Simulation summary

r2SCAN+U+rVV10 gives monoclinic HgMn2SnCl8 in P2/m a conduction-band density-of-states effective mass of 1.3 m_e, an effective conduction band density of states (300 K) of 3.8e+19 cm^-3, a spacing of the two lowest conduction bands in the spin channel of the CBM of 0.09 eV, a hole eff. mass of 1.5 m_e, an effective hole mass for density of states calculations of 2.0 m_e and a NV (300 K) of 7e+19 cm^-3.

HISS predicts that trigonal TiSi2S6 in P-31m has a mean atomic volume of 17 Å3/atom.

r2SCAN gives orthorhombic TaRuAs in Pnma a theoretical band gap Eg of 0.0 eV.

r2SCAN+rVV10 predicts that K(110) on CaF2(111) (fluorite structure) has a film–substrate separation of 2.74 Å.

r2SCAN gives orthorhombic Ti4Sn(1 0 5) surface in Imma a surface energy γ of 1.7 J/m2.

r2SCAN+rVV10 predicts that monoclinic RbNa2TlI4 in P2/m has a formation energy relative to the convex hull of 19 meV per atom, a cohesive energy of 2.73 eV atom⁻¹, a crystallographic density Dx of 4.53 g/cc and a SOC-corrected formation energy of -1.293 eV atom⁻¹.

r2SCAN gives orthorhombic lithium cuprate in Immm (at T = 600 K) a force from third-order IFCs as % of that from second-order IFCs at classical thermal displacements of 28, a percent of heat-carrying phonon scattering due to four-phonon processes of 12 and a coherence contribution to lattice thermal conductivity in percent of 4.

HSE06 gives orthorhombic VRhGe in Pnma a theoretical band gap Eg of 0.0 eV.